DFT results

According to r2SCAN, FeCoP2 in Pmc2_1 has a volume of the conventional unit cell of 89.36 Å³ and a number of atoms in the cell of 8.
At the RPBE level, MoSiC2 in P-4m2 shows a volume of the conventional unit cell of 48.52 Å³ and a number of formula units Z of 1.
According to r2SCAN, K3Ac2PuO6 in C2/m has a volume of the conventional unit cell of 460.8 Å³ and a number of atoms in the cell of 24.
According to PBEsol, hexagonal palladium monotelluride has a volume of the conventional unit cell of 84.14 Å³ and a number of atoms in the cell of 4.
At the WC level, HfGeO4 (hafnium germanate) in Cmmm shows a volume of the conventional unit cell of 133.2 Å³, a number of formula units Z of 2 and a volume per atom of 11.10 Å³.
According to PBEsol, Pb2HfSnO6 in I4mm has a volume of the conventional unit cell (20 atoms) of 277.0 Å³.
According to PBEsol, Ag2HgGeS3Se in Cm has a volume of the conventional unit cell of 370.7 Å³ and a number of formula units Z of 2.
At the PBE level, B2 CoTi shows a volume of the conventional unit cell (Z = 1) of 26.59 Å³.
According to PBE, Sc2GaAlO6 in R3 has a volume of the conventional unit cell (hexagonal axes) of 318.8 Å³ and a number of formula units Z of 3.
According to r2SCAN, In4B2As3Sb3 in C2 has a volume of the conventional unit cell of 606.1 Å³, a number of atoms in the cell of 24 and a volume per atom of 25.26 Å³.
At the Stillinger-Weber (force field) level, HgCd2S3 in P3m1 shows a volume of the conventional unit cell (Z = 1) of 149.6 Å³.
According to r²SCAN, at 300 K with vibrations, PtAs2 in Pa-3 has a volume of the conventional unit cell of 218.6 Å³ and a number of atoms in the cell of 12.